First-principles data

[r2SCAN+rVV10] V2Bi [I4/mmm]: largest local moment = 1.53 μ_B, saturation magnetisation μ_0M_s = 0.00 T, magnitude of the spin polarisation P at the Fermi energy = 0.00 %
[r2SCAN meta-GGA] Fe2Pt3Si [C2/m] (remark: the magnetic order is undecided): largest local moment = 3.16 μ_B, saturation magnetisation μ_0M_s = 0.94 T, magnitude of the spin polarisation P at the Fermi energy = 32 %
[r2SCAN+rVV10] GdCuHg16Be2Se20 [P-4] (remark: the magnetic order is undecided): largest local moment = 7.00 μ_B, saturation magnetisation μ_0M_s = 0.07 T, energy by which FM order is favored over the best competing order = -3 meV per magnetic atom
[r2SCAN+U] Er2Cu(SO4)2(SeO3)2 [P-1] (remark: 4f moments left out; the magnetic order is undecided): largest local moment = 0.75 μ_B, saturation magnetisation μ_0M_s = 0.04 T, energy by which FM order is favored over the best competing order = 0.0 meV per magnetic atom
[r2SCAN meta-GGA] Ca8Y [I4/mmm]: largest local moment = 0.58 μ_B, saturation magnetisation μ_0M_s = 0.00 T, magnitude of the spin polarisation P at the Fermi energy = 0.00 %, energy by which FM order is favored over the best competing order = -31 meV per magnetic atom
[r2SCAN meta-GGA] Fe3Au [P4/mmm]: largest local moment = 3.10 μ_B, saturation magnetisation μ_0M_s = 1.90 T, magnitude of the spin polarisation P at the Fermi energy = 60 %
[r2SCAN meta-GGA] SmScSi [I4/mmm] (remark: 4f moments left out): largest local moment = 0.24 μ_B, saturation magnetisation μ_0M_s = 0.16 T, magnitude of the spin polarisation P at the Fermi energy = 42 %, energy by which FM order is favored over the best competing order = 13 meV per magnetic atom
[r2SCAN+U] CaCuMn2Tc4O12 [Immm]: largest local moment = 4.15 μ_B, saturation magnetisation μ_0M_s = 0.00 T, energy by which FM order is favored over the best competing order = -131 meV per magnetic atom
[r2SCAN meta-GGA] In2MoO3 [Pm] (remark: the magnetic order is undecided): largest local moment = 0.62 μ_B, saturation magnetisation μ_0M_s = 0.00 T, magnitude of the spin polarisation P at the Fermi energy = 0.00 %
[r2SCAN meta-GGA] CoSc2VN4 [C2/m]: largest local moment = 1.80 μ_B, saturation magnetisation μ_0M_s = 0.00 T, magnitude of the spin polarisation P at the Fermi energy = 0.00 %, energy by which FM order is favored over the best competing order = -45 meV per magnetic atom
[r2SCAN+rVV10] Mn2(CN2)N [P-4m2]: largest local moment = 3.39 μ_B, saturation magnetisation μ_0M_s = 0.00 T, magnitude of the spin polarisation P at the Fermi energy = 0.00 %, energy by which FM order is favored over the best competing order = -216 meV per magnetic atom
[r2SCAN+U+rVV10] AgFeO(SeO3) [P21/c]: largest local moment = 3.87 μ_B, saturation magnetisation μ_0M_s = 0.00 T, energy by which FM order is favored over the best competing order = -155 meV per magnetic atom
[r2SCAN+U] CuMnCl3 [R-3] (remark: the magnetic order is undecided): largest local moment = 4.51 μ_B, saturation magnetisation μ_0M_s = 0.00 T, energy by which FM order is favored over the best competing order = 0.0 meV per magnetic atom
[r2SCAN+rVV10] NiCrTe4 [P2/m]: largest local moment = 2.98 μ_B, saturation magnetisation μ_0M_s = 0.00 T, magnitude of the spin polarisation P at the Fermi energy = 0.00 %, energy by which FM order is favored over the best competing order = -25 meV per magnetic atom
[r2SCAN meta-GGA] Sc2CuSb [I4/mmm] (remark: the magnetic order is undecided): largest local moment = 0.33 μ_B, saturation magnetisation μ_0M_s = 0.00 T, magnitude of the spin polarisation P at the Fermi energy = 0.00 %, energy by which FM order is favored over the best competing order = -1 meV per magnetic atom
[r2SCAN+rVV10] TaFeSi [Pnma]: largest local moment = 2.14 μ_B, saturation magnetisation μ_0M_s = 0.00 T, magnitude of the spin polarisation P at the Fermi energy = 0.00 %, energy by which FM order is favored over the best competing order = -83 meV per magnetic atom